Computed values

At the PET-OMAD-S (machine-learned potential) level, cubic ScAuCuGa [#216] shows a unit cell volume (Z = 4) of 253.2 Å³.
At the DFT-r2SCAN level, orthorhombic Zn2SeTe [#31] shows a cell volume of 204.5 Å³ and a number of formula units Z of 2.
At the PET-OMat-S (machine-learned potential) level, LaNiCuSi [P63mc] shows a unit cell volume of 145.6 Å³, a number of formula units Z of 2 and a volume per atom of 18.20 Å³.
According to r2SCAN+rVV10, rhombohedral Ra3Nb2O8 [#166] has a unit cell volume (hexagonal axes, 39 atoms) of 708.2 Å³.
According to DFT-r2SCAN, ScSn [I41/amd] has a volume of the conventional unit cell (Z = 8) of 380.0 Å³.
According to r2SCAN+rVV10, triclinic ScSeS [#2] has a unit cell volume of 126.5 Å³ and a number of formula units Z of 2.
According to DFT (LDA), CdZnSeTe [R3m] has a cell volume (hexagonal axes) of 322.3 Å³ and a number of formula units Z of 3.
According to PET-OMat-S (machine-learned potential), orthorhombic ZrNbSi2 [#47] has a unit cell volume (Z = 1) of 68.28 Å³.
According to DFT-PBEsol, Ta2Ti4C3 [P3m1] has a unit-cell volume of 117.6 Å³, a number of atoms in the cell of 9 and a volume per atom of 13.07 Å³.
According to DFT-r2SCAN, Al [Pm] has a unit cell volume of 1307 Å³, a number of atoms in the cell of 77 and a volume per atom of 16.97 Å³.
According to r2SCAN+rVV10, monoclinic ordered GeSe0.5S0.5 [#8] has a unit cell volume (24 atoms) of 540.9 Å³.
According to Stillinger-Weber (force field), monoclinic Cd2Zn4SSe5 [#8] has a unit-cell volume of 572.8 Å³ and a number of formula units Z of 2.
According to DFT-r2SCAN, rhombohedral LiMgF3 [#161] has a unit cell volume (hexagonal axes, 30 atoms) of 295.8 Å³ and a volume per atom of 9.860 Å³.
According to DFT-r2SCAN, monoclinic YAu3O6 [#15] has a unit-cell volume (Z = 4) of 561.2 Å³.
At the DFT-r2SCAN level, Cu5NbO4 [P-1] shows a cell volume V of 254.8 Å³ and a number of formula units Z of 2.
According to DFT-r2SCAN, orthorhombic W2Mn2FeB5 [#63] has a conventional cell volume of 372.8 Å³ and a number of formula units Z of 4.